Simulation summary

compound & symmetry & theory & remark & result \\
\hline
Mg3O4H2 & P-3m1 & r²SCAN+rVV10 & - & magnetic moment per formula unit 0.00 μB \\
Zr6MnAu2 & P-62m & r²SCAN & - & magnetic moment 0.31 μB per formula unit \\
LaGdUO6 & P21/m & r²SCAN & - & magnetic moment 0.00 μB per formula unit \\
NiSeO3 & Pnma & HISS & not the ground state & total magnetic moment per formula unit 2.0 μB \\
PdCo2Ge2 & P4/mbm & r²SCAN & - & total magnetic moment per formula unit 0.00 μB \\
Re4VTa3 & Im-3m & r²SCAN & - & net moment 0.00 μB/formula unit \\
ZnCdMgAs2 & I4_1/acd & r²SCAN & - & total magnetic moment 0.00 μB per formula unit \\
A-type Sc2O3 & - & r²SCAN & - & net magnetic moment 0.00 μB per formula unit \\
Au2Pd9Cr & P4/mmm & GGA-PBEsol & other calculations of this phase find no net moment & total spin moment 2.96 μB per formula unit \\
NiCo2Fe & I-4m2 & HSE & - & magnetic moment 7.47 μB/formula unit \\
Pd3Sn2 & Ibam & r²SCAN & - & total magnetic moment per formula unit 0.00 μB \\
Rh2Ni & Immm & GGA-PBE & - & net moment m per formula unit 0.00 Bohr magnetons \\
petedunnite (CaZnSi2O6) & C2/c & r²SCAN & - & total magnetic moment 0.00 μB/formula unit \\
GdYO2Te & I4mm & r²SCAN & - & net moment m per formula unit 0.00 Bohr magnetons \\
NbCo2Sn & Fm-3m & DFT-LDA & - & total spin moment 1.40 μB per formula unit \\
Cs3K3Ge4O & P63mc & HSE & - & magnetic moment per formula unit 0.00 μB \\
Y7As3Se6 & C2/m & r²SCAN & - & magnetic moment 0.00 μB per formula unit \\
Hf4N4PoTe & P2/c & HSEsol & - & magnetic moment per formula unit 0.00 μB \\
Cs2SiP2 & Ibam & HSE & - & net magnetic moment 0.00 μB/formula unit \\
LaSb3Te7Se2 & R3m & r²SCAN & - & net magnetic moment 0.00 μB per formula unit \\
BiGa8As6N & F-43m & r²SCAN & - & magnetic moment 0.00 μB/formula unit \\
YAlSi & Cmcm & r²SCAN & - & magnetic moment per formula unit 0.00 μB \\
VMnCa2O6 & P2_1/c & r²SCAN & - & magnetic moment per formula unit 2.0 μB \\
LiSr2Zn2GaN4 & P21/m & r²SCAN & - & total magnetic moment 0.00 μB per formula unit \\
MnSe & P6_3/mmc & GGA-PBEsol & not the ground state & magnetic moment 3.96 μB/formula unit \\
ZnMo6V2Ti2Ge3C8 & Aem2 & r²SCAN & - & magnetic moment 0.00 μB/formula unit \\
AlNi4Zr5 & P4/m & r²SCAN & - & magnetic moment 0.00 μB/formula unit \\
K3PtO4 & Pnnm & r²SCAN & - & net moment per formula unit 0.00 μB \\
NaGd2Se3 & C2/m & r²SCAN & - & net moment m per formula unit 0.00 Bohr magnetons \\
LiGe3N4 & Imm2 & r²SCAN+rVV10 & - & magnetic moment 0.00 μB/formula unit \\
MnS2 & P4_2/mnm & GGA-PBEsol & - & total magnetic moment 0.00 μB per formula unit \\
Cd2Au6Mn & C2/m & HSE & not the ground state & magnetic moment per formula unit 4.55 μB \\